Calculated properties

According to r2SCAN, Nb3CSb [Cmcm] has a volume of 16.4 Å³/atom. At the r2SCAN+U level, MgTa4VO12 [P1] shows a volume of 12.1 Å³/atom.